Crystal & Symmetry & Method & Result \\
\hline
ZnInIO6 & P312 & r2SCAN+rVV10 & unit-cell volume 103.7 Å³; number of atoms in the cell 9 \\
ZrTa2WC4 & R3m & r2SCAN & unit-cell volume (hexagonal axes) 271.5 Å³; number of atoms in the cell 24 \\
trigonal Na$_{14}$Ni$_2$O$_9$ & #147 & PBE+U & unit-cell volume 358.8 Å³; number of formula units Z 1; volume per atom 14.35 Å³ \\
trigonal Na$_2$IrC & #164 & r2SCAN+rVV10 & unit-cell volume 72.60 Å³; number of atoms in the cell 4; volume per atom 18.15 Å³ \\
tetragonal Al$_2$PAs & #115 & PET-MAD-S 1.6+D3(BJ) (machine-learned potential) & unit-cell volume 85.54 Å³; number of formula units Z 1 \\
monoclinic Zr$_2$NbWC$_4$ & #12 & PBEsol & unit-cell volume 184.4 Å³; number of atoms in the cell 16; volume per atom 11.53 Å³ \\
trigonal ScBe$_2$C$_2$ & #164 & r2SCAN & unit-cell volume (Z = 1) 45.55 Å³ \\
Rb2TaNbO6 & Fm-3m & MACE-MPA-0 (machine-learned potential) & unit-cell volume 546.2 Å³; number of formula units Z 4 \\
rhombohedral Sn$_2$SSe & #166 & PBE & unit-cell volume (hexagonal axes) 314.9 Å³; number of formula units Z 3; volume per atom 26.24 Å³ \\
LuSF & R-3m & r2SCAN & unit-cell volume (hexagonal axes, 18 atoms) 330.1 Å³; volume per atom 18.34 Å³ \\
rhombohedral AgNbO$_3$ (silver niobate) & #167 & PBEsol & unit-cell volume (hexagonal axes, 30 atoms) 357.2 Å³ \\
tetragonal LaCu$_2$In$_2$ & #139 & r2SCAN & unit-cell volume 213.5 Å³; number of formula units Z 2 \\
rhombohedral C$_6$H$_{18}$B$_3$Cl$_6$N$_3$Pb$_3$ & #161 & r2SCAN+D3(BJ) & unit-cell volume (hexagonal axes) 3264 Å³; number of atoms in the cell 234; volume per atom 13.95 Å³ \\
orthorhombic Cs$_2$S$_2$ (dicesium disulfide) & #71 & r2SCAN+rVV10 & unit-cell volume 331.8 Å³; number of atoms in the cell 8 \\
orthorhombic ZnSbAs & #33 & r2SCAN & unit-cell volume 323.8 Å³; number of formula units Z 4 \\
PbZn4Se5 & Imm2 & MACE-MPA-0 (machine-learned potential) & unit-cell volume 528.2 Å³; number of atoms in the cell 20; volume per atom 26.41 Å³ \\
Li3FeO4 & Cmmm & r2SCAN+U & unit-cell volume (Z = 2) 129.3 Å³; volume per atom 8.080 Å³ \\
rhombohedral CsAuC$_2$N$_2$ & #148 & SevenNet-0 (machine-learned potential) & unit-cell volume (hexagonal axes, 54 atoms) 1699 Å³; volume per atom 31.47 Å³ \\
LiNbCoIn & F-43m & r2SCAN & unit-cell volume 229.9 Å³; number of formula units Z 4; volume per atom 14.37 Å³ \\
orthorhombic BaGeSi$_5$N$_8$ & #31 & HSE06 & unit-cell volume (30 atoms) 367.2 Å³ \\
tetragonal PdNiSi$_2$ & #99 & PET-MAD-S 1.6 (machine-learned potential) & unit-cell volume 51.36 Å³; number of atoms in the cell 4 \\
orthorhombic Mn$_5$Co & #65 & r2SCAN & unit-cell volume (12 atoms) 163.0 Å³ \\
cubic SiGe$_7$ & #215 & SevenNet-l3i5 (machine-learned potential) & unit-cell volume 186.2 Å³; number of formula units Z 1 \\
NaSbO3 & Cmcm & PBEsol & unit-cell volume (40 atoms) 463.7 Å³; volume per atom 11.59 Å³ \\
orthorhombic BiScS$_3$ & #62 & r2SCAN & unit-cell volume (20 atoms) 474.2 Å³ \\
triclinic Hf$_2$TeBr$_6$ & #2 & r2SCAN+rVV10 & unit-cell volume (18 atoms) 575.1 Å³ \\
Rb3Lu2InO6 & Cm & HSE06 & unit-cell volume (24 atoms) 388.3 Å³; volume per atom 16.18 Å³ \\
cubic Sr$_4$H$_3$F$_5$ & #215 & PBE+D3(BJ) & unit-cell volume (12 atoms) 197.9 Å³; volume per atom 16.49 Å³ \\
GaPS3Se & P1, No. 1 & r2SCAN & unit-cell volume (Z = 1) 142.6 Å³ \\
orthorhombic BaZn$_2$Ga$_5$ & #71 & r2SCAN & unit-cell volume (16 atoms) 323.5 Å³ \\
tetragonal Ag$_2$InBSe$_4$ & #82 & r2SCAN & unit-cell volume (Z = 2) 375.8 Å³; volume per atom 23.49 Å³ \\
TiMoNi6 & Pmm2 & r2SCAN & unit-cell volume (Z = 1) 91.92 Å³; volume per atom 11.49 Å³ \\